First-principles data

Calculations on Ca2BiZrO6 (space group R3) with r²SCAN yield an upper limit of the energy barrier to polarisation reversal of 304 meV atom⁻¹, an upper bound on the theoretical polarization switching field of 50.2 MV/cm and a nonpolar reference energy per atom above the polar state of 304 meV atom⁻¹. Calculations on Nb<sub>12</sub>MoO<sub>33</sub> (space group P1) with r²SCAN yield an upper limit of the energy barrier to polarisation reversal of 80.5 meV atom⁻¹, a polar double-well depth (upper bound) of 80.5 meV atom⁻¹, an upper bound on the theoretical polarization switching field of 155 MV/cm and a nonpolar reference energy per atom above the polar state of 80.5 meV atom⁻¹. With r2SCAN+rVV10, we obtain for C<sub>6</sub>H<sub>9</sub>KO<sub>8</sub> (space group P2<sub>1</sub>) an upper limit of the energy barrier to polarisation reversal of 243 meV atom⁻¹, a polar double-well depth (upper bound) of 243 meV atom⁻¹ and a nonpolar reference energy per atom above the polar state of 243 meV atom⁻¹. With r2SCAN+U, we obtain for FeSc<sub>2</sub>VO<sub>6</sub> (space group P1) an upper limit of the energy barrier to polarisation reversal of 153 meV atom⁻¹. Calculations on Mg<sub>2</sub>AsN<sub>3</sub> (space group Cmc2<sub>1</sub>) with r²SCAN yield an upper limit of the energy barrier to polarisation reversal of 128 meV atom⁻¹, a polar double-well depth (upper bound) of 128 meV atom⁻¹, an upper bound on the theoretical polarization switching field of 28.9 MV/cm and a nonpolar reference energy per atom above the polar state of 128 meV atom⁻¹. With r²SCAN, we obtain for Li7NbO6 (space group R3) an upper limit of the energy barrier to polarisation reversal of 364 meV atom⁻¹, a polar double-well depth (upper bound) of 78.0 meV atom⁻¹, an upper bound on the theoretical polarization switching field of 216 MV/cm and a nonpolar reference energy per atom above the polar state of 364 meV atom⁻¹.